Computed values

[r2SCAN+rVV10] trigonal SnRh2ZnO6 (P-3m1, No. 164): cell volume per atom = 11.2 Å3/atom
[r2SCAN+U] monoclinic Mo2TiSr3O9 (C2, No. 5): formation energy relative to the convex hull = 9 meV per atom, theoretical density = 5.67 g/cc
[r2SCAN] rhombohedral ZrCaP2(11-20) (R3m, No. 160), 7.6 Å thick: CBM depth below vacuum = 3.57 eV
[r2SCAN with spin–orbit coupling] WAl5 (P6322) (remark: The undoped crystal's own electrons and holes change the coefficient by 10 μV/K or more up to 10²¹ per cm³ at 300 K, up to 10²¹ at 600 K and up to 10²¹ at 900 K, and the second set's often at heavier doping and lower temperature too. Those values, of which some even have their sign reversed, hang on the overlap, and on giving electrons and holes the same relaxation time. HSE06 gives these bands no gap): intrinsic a-axis thermopower at 300 K = 0 μV K⁻¹, intrinsic a-axis thermopower at 600 K = 0 μV K⁻¹, intrinsic a-axis thermopower at 900 K = -1 μV K⁻¹, intrinsic Scc(300 K) = -6 μV K⁻¹, intrinsic Scc(600 K) = -11 μV K⁻¹, intrinsic Scc(900 K) = -16 μV K⁻¹
[r2SCAN+rVV10] triclinic Cd(CH4N2S)2(SCN)2 (P-1, No. 2): modulus of rigidity = 9.4 GPa, tensile modulus = 24.4 GPa, negative ratio of transverse to axial strain = 0.31, theoretical density = 2.19 g/cc, bulk modulus −V(∂P/∂V) = 18.7 GPa, universal anisotropy index (5G_V/GR + KV/KR − 6) = 1.8
[r2SCAN] TbAgPb (P63mc), dilute S solute (remark: it replaces Pb; with a chemical potential of -0.69 eV for the replaced atom): solution energy relative to the elemental solute = -0.89 eV
[r2SCAN] Ca2Si3 (Cmcm): N(EF) = 0.42 per eV per atom
[r2SCAN+U+rVV10] Rb3VBr6 (P21/c): valence band effective density of states Nv at 300 K = 5.8e+20 cm⁻³, energy separation to the next valence band of the same spin = 0.00 eV, ΔE to VB top of opposite spin = 0.38 eV
[HSE06] RuP2O6 (C2/c): computed E_gap = 3.63 eV
[r2SCAN] trigonal MnPS3 (P-31m, No. 162): average on-site plus induced spin moment μs per Mn = 4.93 μ_B
[WC] tetragonal ordered Mg0.25Hg0.75S (I-42m, No. 121) (remark: doubtful: the gap is so narrow that the bands may be inverted): directionally averaged hole effective mass (harmonic mean) = 0.132 m_e
[r2SCAN] orthorhombic PtK2O2 (Immm, No. 71): energy separation ΔE to the next valence band = 1.28 eV